Computed values

When SiC (4H, P63mc) is measured, the defect level below the conduction band is 0.067 eV (for As, donor, hexagonal site, Hall effect) and the defect level below the conduction band is 0.127 eV (for As, donor, cubic site). Substitutional As on the Si site in 10H-silicon carbide (space group P3m1) (1c position, (x, y, z) = (2/3, 1/3, 0.7)) was studied in HSE06, where its (+/0) CTL above the VBM equals 2.84 eV and its (+/0) CTL below the CBM equals 0.07 eV.

Within r²SCAN, Ru2Rh4Pd (space group R-3m) is found to have a spectral reflectance R(λ) at 450 nm of 76 %, a spectral reflectance R(λ) at 550 nm of 80 %, a spectral reflectance R(λ) at 633 nm of 81 % and a spectral reflectance R(λ) at 650 nm of 81 %.